TiNdO$_2$S (P4/mmm, no. 123) by DFT (PBE) (remark: another spin order may be lower) → magnetic moment 3.54 μB per formula unit
Ni$_2$CuO$_3$ (C2/m, no. 12) by DFT (PBEsol) → magnetic moment 0.35 μB per formula unit
Co2Ni7PtPd2 (I4mm) by HSE06 hybrid DFT (remark: another spin order may be lower) → magnetic moment 10.93 μB per formula unit
AlKSiO$_4$ (R$\bar{3}$, no. 148) by r2SCAN meta-GGA → magnetic moment 0.00 μB per formula unit
GaCuTe$_2$ (P$\bar{4}$m2, no. 115) by r2SCAN meta-GGA → magnetic moment 0.00 μB per formula unit
Al$_3$CrCd$_2$O$_8$ (R$\bar{3}$m, no. 166) by HSE06 hybrid DFT (remark: another spin order may be lower) → magnetic moment 3.00 μB per formula unit
NiO (Cmc2$_1$, no. 36) by DFT (PBEsol) → magnetic moment 0.00 μB per formula unit
CrSi2-type Sn$_2$Hf by r2SCAN+rVV10 → magnetic moment 0.00 μB per formula unit
Au$_5$Mn (Cmmm, no. 65) by HSE03 (remark: other calculations of this phase find no net moment) → magnetic moment 4.70 μB per formula unit
CrTlTe$_2$ (P4/mmm, no. 123) by DFT (PBE) (remark: another spin order may be lower) → magnetic moment 4.18 μB per formula unit
Sn$_3$Pt$_4$TiLa$_2$ (P$\bar{4}$m2, no. 115) by r2SCAN meta-GGA → magnetic moment 0.00 μB per formula unit
Mn$_2$Ba$_3$O$_7$ (Imm2, no. 44) by DFT (PBEsol) (remark: another spin order may be lower) → magnetic moment 6.0 μB per formula unit